Calculated properties

monoclinic Y<sub>8</sub>CoAg<sub>2</sub> (space group Cm, #8) by r²SCAN -> total magnetic moment per formula unit 0.79 μB
Ca3Fe2O5Br2 (space group I4/mmm) by r2SCAN+U -> net moment per formula unit 0.00 μB
tetragonal ScIr<sub>2</sub>Si<sub>2</sub> (space group P4/nmm, #129) by r²SCAN -> total spin moment 0.00 μB/formula unit
tetragonal CrPt<sub>4</sub>CuZn<sub>4</sub> (space group P4mm, #99) by GGA-PBE -> net magnetic moment 0.00 μB per formula unit
orthorhombic Y-124 (space group Cmmm, #65) by r2SCAN+D3 (remark: in its own antiferromagnetic order) -> magnetic moment per formula unit 0.00 μB
monoclinic Cu<sub>16</sub>Mg<sub>7</sub>PtSi<sub>8</sub>Se<sub>24</sub>S<sub>8</sub> (space group Cm, #8) by r2SCANh -> net moment per formula unit 0.00 μB
monoclinic PbHSeBr (space group C2/m, #12) by optB86b-vdW -> total spin moment 0.00 μB/formula unit
Sc3InSe6 (space group P2) by r2SCAN+rVV10 -> total magnetic moment 0.00 μB/formula unit
AlN (space group P42/mnm) by r²SCAN -> magnetic moment per formula unit 0.00 μB
hexagonal TiRe<sub>5</sub>N<sub>3</sub> (space group P6<sub>3</sub>mc, #186) by r²SCAN -> net magnetic moment 0.00 μB per formula unit
monoclinic CuHg<sub>2</sub>Cd<sub>8</sub>MoTe<sub>8</sub>Se<sub>4</sub> (space group Cm, #8) by r2SCANh -> net moment per formula unit 3.00 μB
NaCrW2O8 (space group P2/c) by r2SCAN+U -> net magnetic moment 0.00 μB per formula unit